First-principles data

DFT-r2SCAN gives Ni₆SbAs in P4/mmm, tetragonal a D(EF) of 0.88 per eV per atom.